Calculated properties

Formula  Space group  Functional  Remark  Density of states within about 0.2 eV of the Fermi energy [states/eV per atom]  Spin polarisation near the Fermi level [%]  Highest spin moment of any atom [μ_B]  G$_{VRH}$ [GPa]  Young's modulus (Voigt–Reuss–Hill average) [GPa]  C$_{11}$ [GPa]
CeFe2Al3  P6/mmm  DFT-PBEsol  not the ground state  1.595  -31.05  1.574  62.94  154.8  168.8